Calculated properties

Within PBEsol+DMFT, Ag₃Ni₅ (Pmm2) is found to have an electronic heat capacity coefficient γ of 126.40 mJ/(mol K²).
B₂Ru₅TiV₂ (P4/mbm) was studied in DFT-r2SCAN, where its energy above hull equals 80 meV/atom, its cohesive energy equals 6.25 eV/atom, its states at Fermi level equals 0.24 per eV per atom, its unenhanced Sommerfeld coefficient equals 5.6 mJ/(mol K²) and its density equals 9.14 g/cm³.
MgCuAl2 (Cmcm) was studied in DFT-r2SCAN, where its energy above hull equals 0.0 meV/atom, its cohesive energy equals 3.39 eV/atom, its states at Fermi level equals 0.27 per eV per atom, its unenhanced Sommerfeld coefficient equals 2.52 mJ/(mol K²) and its density equals 3.63 g/cm³.
Ge₂MnRh₄ (R3̄m) was studied in DFT-r2SCAN, where its energy above hull equals 6 meV/atom, its cohesive energy equals 5.21 eV/atom, its states at Fermi level equals 0.32 per eV per atom, its unenhanced Sommerfeld coefficient equals 5.25 mJ/(mol K²) and its density equals 10 g/cm³.
Ti5Zn2 (C2/m) was studied in DFT-r2SCAN, where its energy above hull equals 48 meV/atom, its cohesive energy equals 3.87 eV/atom, its states at Fermi level equals 0.83 per eV per atom, its unenhanced Sommerfeld coefficient equals 13.72 mJ/(mol K²) and its density equals 5.38 g/cm³.
Within DFT-r2SCAN, Ca₅Si₃ (I4/mcm) is found to have an isochoric heat capacity (50 K) of 45.6 J/(mol K), an isochoric heat capacity (100 K) of 120.0 J/(mol K), an isochoric heat capacity (200 K) of 172.8 J/(mol K), an isochoric heat capacity (298 K) of 186.4 J/(mol K), an isochoric heat capacity (600 K) of 196.0 J/(mol K) and an isochoric heat capacity (1000 K) of 198.4 J/(mol K).
Within DFT-r2SCAN, PdPt₃ (I4/mmm) is found to have an energy above hull of 0.0 meV/atom, a cohesive energy of 5.31 eV/atom, a states at Fermi level of 1.41 per eV per atom, an unenhanced Sommerfeld coefficient of 13.32 mJ/(mol K²), a density of 18.9 g/cm³ and a formation energy with spin-orbit coupling of -0.030 eV/atom.
Within DFT-r2SCAN, GaNiS₇Sm₃ (P6₃) is found to have a vibrational entropy (50 K) of 38 J/(mol K), a vibrational entropy (100 K) of 121 J/(mol K), a vibrational entropy (200 K) of 268 J/(mol K), a vibrational entropy (298 K) of 372 J/(mol K), a vibrational entropy (600 K) of 572 J/(mol K) and a vibrational entropy (1000 K) of 722 J/(mol K).
Within r²SCAN+U, Ba2FeNbO6 (P63/mmc) is found to have an isochoric heat capacity (50 K) of 41 J/(mol K), an isochoric heat capacity (100 K) of 100 J/(mol K), an isochoric heat capacity (200 K) of 172 J/(mol K), an isochoric heat capacity (298 K) of 205 J/(mol K), an isochoric heat capacity (600 K) of 236 J/(mol K) and an isochoric heat capacity (1000 K) of 244 J/(mol K).
Within DFT-r2SCAN, PtRhSc₂ (Fm3̄m) is found to have an energy above hull of 21 meV/atom, a cohesive energy of 5.97 eV/atom, a states at Fermi level of 0.54 per eV per atom, an unenhanced Sommerfeld coefficient of 5.04 mJ/(mol K²), a density of 9.40 g/cm³ and a formation energy with spin-orbit coupling of -1.164 eV/atom.
BaKO₆V₂ (Fm3̄m) (cell parameters taken from KBaTa₂O₆) was studied in PBEsol+DMFT, where its electronic heat capacity coefficient γ equals 12.22 mJ/(mol K²).
Within DFT-r2SCAN, Ni5Pt2Cu (I4/mmm) is found to have an energy above hull of 96 meV/atom, a cohesive energy of 4.82 eV/atom, a states at Fermi level of 1.13 per eV per atom, an unenhanced Sommerfeld coefficient of 21.36 mJ/(mol K²), a density of 12.95 g/cm³ and a formation energy with spin-orbit coupling of -0.003 eV/atom.
CuPtSi (F4̄3m) was studied in DFT-r2SCAN, where its energy above hull equals 58 meV/atom, its cohesive energy equals 5.15 eV/atom, its states at Fermi level equals 0.40 per eV per atom, its unenhanced Sommerfeld coefficient equals 2.82 mJ/(mol K²), its density equals 10.87 g/cm³ and its formation energy with spin-orbit coupling equals -0.386 eV/atom.
VSnNbS6 (Cm) was studied in PBEsol+DMFT, where its electronic heat capacity coefficient γ equals 29.043 mJ/(mol K²).
Heusler Fe₂GaV was studied in DFT-r2SCAN, where its isochoric heat capacity (50 K) equals 12.8 J/(mol K), its isochoric heat capacity (100 K) equals 48.4 J/(mol K), its isochoric heat capacity (200 K) equals 81.2 J/(mol K), its isochoric heat capacity (298 K) equals 90.8 J/(mol K), its isochoric heat capacity (600 K) equals 97.6 J/(mol K) and its isochoric heat capacity (1000 K) equals 98.8 J/(mol K).
Within PBEsol+DMFT, NiP₃Si₂ (Cm) (Cm ordered phase) is found to have an electronic heat capacity coefficient γ of 5.400 mJ/(mol K²).